DFT results

Task: estimate the DD-RSH-CAM, as a correction to r²SCAN+rVV10 result for the Cl2 Ga4 Mg2 O2 S5 (0001) surface (#164).
Answer: surface IP (DD-RSH-CAM) 9.80 eV and surface electron affinity (EA) from the DD-RSH-CAM hybrid functional 7.42 eV